Computed values

Formula; Symmetry; Case; Functional; WF [eV]
(0001)-oriented LaCuSn surface; P6₃/mmc, No. 194; CuSn-terminated, with La beneath; DFT (r2SCAN); 4.8
(011̄2)-oriented Zr₂VFe₃ surface; R3̄m, No. 166; Zr-terminated, with 2 Fe beneath; DFT (r2SCAN); 3.3
(112)-oriented Pd₃S surface; Cmcm, No. 63; Pd-terminated, with S, Pd and 2 Pd beneath; DFT (r2SCAN); 5.2
(100)-oriented CsZr₄N₅ surface; Cmmm, No. 65; -; r2SCAN+rVV10; 1.9
(101̄4)-oriented GeP₃ surface; R3̄m, No. 166; terminated by 2 P, with P beneath; DFT (r2SCAN); 5.0
(103)-oriented TmRh₂Ge₂ surface; I4/mmm, No. 139; -; DFT (r2SCAN); 4.4
La3HgO2; Immm; (013) surface; DFT (r2SCAN); 2.6
CrRu6Al5; Cmmm; (001) surface, ending in 3 Al over 3 Ru; DFT (r2SCAN); 3.0
(101)-oriented Ta₆Mo₅Mn surface; Immm, No. 71; terminated by half a plane of MoMn, with 2 Ta beneath; DFT (r2SCAN); 4.1
(111)-oriented TiBi₂ surface; Fddd, No. 70; -; DFT (r2SCAN); 4.3
ZnSnBi2; I-42d; (110) surface; r2SCAN+rVV10; 4.3
(111)-oriented ZrMo₂ Laves phase surface; -; terminated by half a plane of Mo, with Zr beneath; DFT (r2SCAN); 3.1
La4Pd3Si; Pmm2; (010) surface, ending in La2PdSi over La2Pd2; DFT (r2SCAN); 2.9
(101̄0)-oriented Cr₂GaC surface; P6₃/mmc, No. 194; terminated by Ga (out of Cr₂Ga), with 2 Cr (out of Cr₂Ga) and 2 C beneath; DFT (r2SCAN); 4.5
(101̄1)-oriented γ-Ni₃₁Si₁₂ surface; -; terminated by half a plane of Ni, with Ni beneath; DFT (r2SCAN); 4.7
(321)-oriented Sc₂Co surface; I4/mcm, No. 140; -; DFT (r2SCAN); 3.0